Ag1 In3 P2 Se2 [P-4m2] | r²SCAN+rVV10 and r²SCAN | maximum longitudinal piezoelectric coefficient e_33*: 0.20 C m⁻² | maximum longitudinal piezoelectric strain coefficient: 4.1 pC/N | highest shear-mode piezoelectric charge coefficient: 8.2 pC/N | absolute hydrostatic piezoelectric constant d_h: 0.0 pC/N | maximum longitudinal piezoelectric voltage coefficient: 37.8 mV m/N | max. thickness-mode k²: 0.4 %
3R beta-CuSCN | r2SCAN | maximum longitudinal piezoelectric coefficient e_33*: 0.07 C m⁻² | maximum longitudinal piezoelectric strain coefficient: 2.5 pC/N | highest shear-mode piezoelectric charge coefficient: 5.2 pC/N | absolute hydrostatic piezoelectric constant d_h: 1.0 pC/N | maximum longitudinal piezoelectric voltage coefficient: 57.3 mV m/N | max. thickness-mode k²: 0.1 %
Na1 S7 Si1 Sm3 [P6₃] | r2SCAN | maximum longitudinal piezoelectric coefficient e_33*: 1.15 C m⁻² | maximum longitudinal piezoelectric strain coefficient: 20.3 pC/N | highest shear-mode piezoelectric charge coefficient: 24.1 pC/N | absolute hydrostatic piezoelectric constant d_h: 1.4 pC/N | maximum longitudinal piezoelectric voltage coefficient: 108 mV m/N | max. thickness-mode k²: 7.2 %
Ag2 Mg1 S4 Sn1 [P-42m] | r2SCAN | maximum longitudinal piezoelectric coefficient e_33*: 0.32 C m⁻² | maximum longitudinal piezoelectric strain coefficient: 7.4 pC/N | highest shear-mode piezoelectric charge coefficient: 13.3 pC/N | absolute hydrostatic piezoelectric constant d_h: 0.0 pC/N | maximum longitudinal piezoelectric voltage coefficient: 94.8 mV m/N | max. thickness-mode k²: 1.6 %
O6 Ru1 Sr1 Ta1 [P312] | r²SCAN and HSE06 | maximum longitudinal piezoelectric coefficient e_33*: 0.40 C m⁻² | maximum longitudinal piezoelectric strain coefficient: 4.2 pC/N | highest shear-mode piezoelectric charge coefficient: 9.2 pC/N | absolute hydrostatic piezoelectric constant d_h: 0.0 pC/N | maximum longitudinal piezoelectric voltage coefficient: 19.2 mV m/N | max. thickness-mode k²: 0.3 %
Ca8 N4 S1 [F-43m] | r2SCAN | maximum longitudinal piezoelectric coefficient e_33*: 0.54 C m⁻² | maximum longitudinal piezoelectric strain coefficient: 9.8 pC/N | highest shear-mode piezoelectric charge coefficient: 16.9 pC/N | absolute hydrostatic piezoelectric constant d_h: 0.0 pC/N | maximum longitudinal piezoelectric voltage coefficient: 68.7 mV m/N | max. thickness-mode k²: 2.3 %
Cd3 Hg1 S4 [Pmn2₁] | r²SCAN+rVV10 and r²SCAN | maximum longitudinal piezoelectric coefficient e_33*: 0.54 C m⁻² | maximum longitudinal piezoelectric strain coefficient: 12.3 pC/N | highest shear-mode piezoelectric charge coefficient: 19.7 pC/N | absolute hydrostatic piezoelectric constant d_h: 0.7 pC/N | maximum longitudinal piezoelectric voltage coefficient: 113 mV m/N | max. thickness-mode k²: 3.0 %
Cs2 O6 S2 [P6₃mc] | r2SCAN | maximum longitudinal piezoelectric coefficient e_33*: 0.35 C m⁻² | maximum longitudinal piezoelectric strain coefficient: 24.2 pC/N | highest shear-mode piezoelectric charge coefficient: 19.7 pC/N | absolute hydrostatic piezoelectric constant d_h: 21.1 pC/N | maximum longitudinal piezoelectric voltage coefficient: 373 mV m/N | max. thickness-mode k²: 12.1 %
Mo1 S1 Se3 W1 [P-6m2] | r²SCAN+rVV10 and r²SCAN | maximum longitudinal piezoelectric coefficient e_33*: 0.09 C m⁻² | maximum longitudinal piezoelectric strain coefficient: 0.5 pC/N | highest shear-mode piezoelectric charge coefficient: 1.1 pC/N | absolute hydrostatic piezoelectric constant d_h: 0.0 pC/N | maximum longitudinal piezoelectric voltage coefficient: 4.0 mV m/N | max. thickness-mode k²: 0.0 %
BaBr2F8 [I-4] | r2SCAN | maximum longitudinal piezoelectric coefficient e_33*: 0.30 C m⁻² | absolute hydrostatic piezoelectric constant d_h: 0.0 pC/N | max. e31,f (clamped film): 0.43 C m⁻² | energy-harvesting figure of merit FOM_max: 2.9 GPa
NaSbP2S6 [P21] | r2SCAN | maximum longitudinal piezoelectric coefficient e_33*: 0.52 C m⁻² | maximum longitudinal piezoelectric strain coefficient: 23.6 pC/N | highest shear-mode piezoelectric charge coefficient: 23.4 pC/N | absolute hydrostatic piezoelectric constant d_h: 23.3 pC/N | maximum longitudinal piezoelectric voltage coefficient: 194 mV m/N | max. thickness-mode k²: 10.1 %
Cl3 La4 N1 S3 [P6₃mc] | r2SCAN | maximum longitudinal piezoelectric coefficient e_33*: 0.34 C m⁻² | maximum longitudinal piezoelectric strain coefficient: 4.3 pC/N | highest shear-mode piezoelectric charge coefficient: 8.2 pC/N | absolute hydrostatic piezoelectric constant d_h: 0.4 pC/N | maximum longitudinal piezoelectric voltage coefficient: 25.3 mV m/N | max. thickness-mode k²: 0.6 %
half-Heusler DyPtSb | r2SCAN | maximum longitudinal piezoelectric coefficient e_33*: 0.39 C m⁻² | maximum longitudinal piezoelectric strain coefficient: 3.6 pC/N | highest shear-mode piezoelectric charge coefficient: 6.2 pC/N | absolute hydrostatic piezoelectric constant d_h: 0.0 pC/N | maximum longitudinal piezoelectric voltage coefficient: 20.5 mV m/N | max. thickness-mode k²: 0.5 %
Bi1 La1 Ni1 [F-43m] | r2SCAN | maximum longitudinal piezoelectric coefficient e_33*: 0.30 C m⁻² | maximum longitudinal piezoelectric strain coefficient: 5.6 pC/N | highest shear-mode piezoelectric charge coefficient: 9.7 pC/N | absolute hydrostatic piezoelectric constant d_h: 0.0 pC/N | maximum longitudinal piezoelectric voltage coefficient: 26.0 mV m/N | max. thickness-mode k²: 0.4 %
Cu2 Hg1 S2 Se2 Si1 [C2] | r2SCAN | maximum longitudinal piezoelectric coefficient e_33*: 0.43 C m⁻² | maximum longitudinal piezoelectric strain coefficient: 5.3 pC/N | highest shear-mode piezoelectric charge coefficient: 13.5 pC/N | absolute hydrostatic piezoelectric constant d_h: 0.9 pC/N | maximum longitudinal piezoelectric voltage coefficient: 40.3 mV m/N | max. thickness-mode k²: 1.1 %
6H-ZnS | r2SCAN | maximum longitudinal piezoelectric coefficient e_33*: 0.16 C m⁻² | maximum longitudinal piezoelectric strain coefficient: 1.6 pC/N | highest shear-mode piezoelectric charge coefficient: 2.8 pC/N | absolute hydrostatic piezoelectric constant d_h: 0.2 pC/N | maximum longitudinal piezoelectric voltage coefficient: 21.3 mV m/N | max. thickness-mode k²: 0.2 %